First-principles data

At the r²SCAN level, TiSn2O4 [P42/mbc] shows a cell volume of 431.2 Å³ and a number of formula units Z of 4.
According to PBE+U, CoWO3F [P21/c] has a cell volume of 278.6 Å³ and a number of formula units Z of 4.
At the r²SCAN+rVV10 level, K10Na9Cl19 [C2/m] shows a cell volume (76 atoms) of 2009 Å³ and a volume per atom of 26.43 Å³.
At the r²SCAN+rVV10 level, GeH4 [C2/c] (remark: doubtful: two programs disagree under rev-vdW-DF2) shows a cell volume of 238.8 Å³ and a number of atoms in the cell of 20.
According to r²SCAN, AcGa2Si2 [I4/mmm] has a cell volume (10 atoms) of 209.0 Å³.
At the r²SCAN level, MgHfZnCd [I4/mmm] shows a cell volume (Z = 8) of 608.7 Å³ and a volume per atom of 19.02 Å³.
At the r²SCAN level, MgGa3Ru4(BO3)8 [R-3] shows a cell volume (hexagonal axes, Z = 3) of 1074 Å³ and a volume per atom of 8.950 Å³.
According to r²SCAN, La3O4 [R-3m] has a cell volume (hexagonal axes) of 785.4 Å³, a number of atoms in the cell of 42 and a volume per atom of 18.70 Å³.
According to GGA-PBE, LiAgSn2Te3 [R3m] has a cell volume (hexagonal axes) of 617.4 Å³, a number of atoms in the cell of 21 and a volume per atom of 29.40 Å³.
According to GGA-PBE, Cs2LiInCl6 [Fm-3m] has a cell volume (40 atoms) of 1153 Å³.
At the PET-OMat-S (machine-learned potential) level, HfNbW2Si4 [Pmm2] shows a cell volume of 128.6 Å³ and a number of atoms in the cell of 8.
At the GGA-PBE level, TmSc [P-6m2] shows a cell volume (Z = 1) of 56.21 Å³.
At the GGA-PBEsol level, Li3Sn2Cl7 [Cm] shows a cell volume of 505.0 Å³ and a number of atoms in the cell of 24.
At the SevenNet-l3i5 (machine-learned potential) level, Mn2GeTe4 [I-42m] (remark: doubtful: it relaxed to a cell whose proportions differ from the given one's by over 8%) shows a cell volume of 468.8 Å³, a number of atoms in the cell of 14 and a volume per atom of 33.48 Å³.
At the r²SCAN level, Ni2InSn3 [P42/mcm] shows a cell volume (Z = 2) of 237.6 Å³ and a volume per atom of 19.80 Å³.
According to GGA-PBE, ordered Ta0.5Nb0.5P [Imm2] has a cell volume of 127.6 Å³ and a number of atoms in the cell of 8.
According to SevenNet-l3i5 (machine-learned potential), Au3NbSe3S [R3m] has a cell volume (hexagonal axes, Z = 3) of 729.1 Å³.
According to HSE, cubic CoSe2 has a cell volume of 212.9 Å³ and a number of atoms in the cell of 12.
According to GGA-PBEsol, Nb5W4Co [P4/mmm] (remark: not the ground state; doubtful) has a cell volume of 160.0 Å³ and a number of atoms in the cell of 10.
According to PET-MAD-S 1.6 (machine-learned potential), CaSn3Te4 [Pm-3m] has a cell volume (Z = 1) of 259.6 Å³.
According to r²SCAN, Ga5Si [P-1] has a cell volume (Z = 10) of 1178 Å³.
According to r²SCAN, Zr4FeCo [I422] has a cell volume (12 atoms) of 222.0 Å³.
According to LDA, YInO3 [R32] has a cell volume (hexagonal axes, 30 atoms) of 398.0 Å³.
At the SCAN level, ZB InP shows a cell volume of 204.0 Å³ and a number of atoms in the cell of 8.
At the r²SCAN level, Ba4CoO5 [Cmcm] shows a cell volume of 769.2 Å³ and a number of atoms in the cell of 40.
According to vdW-DF-cx, NbPI [P-6m2] has a cell volume (Z = 2) of 134.4 Å³.
According to r²SCAN, Au [Fm-3m] has a cell volume of 70.12 Å³, a number of atoms in the cell of 4 and a volume per atom of 17.53 Å³.
At the BEEF-vdW level, NaBrF2 [P63/mmc] shows a cell volume of 155.8 Å³, a number of atoms in the cell of 8 and a volume per atom of 19.48 Å³.
At the PBE+U level, Ba2ZrVO6 [I4/mmm] shows a cell volume of 277.8 Å³ and a number of atoms in the cell of 20.
According to PBE+D3(BJ), Cu2InGaO4 [P-3m1] has a cell volume of 101.6 Å³, a number of formula units Z of 1 and a volume per atom of 12.70 Å³.
At the r²SCAN level, Ag2Ge [P-1] shows a cell volume (6 atoms) of 105.6 Å³ and a volume per atom of 17.60 Å³.
At the GGA-PBEsol level, La4Se5S [P-1] shows a cell volume of 327.1 Å³ and a number of formula units Z of 1.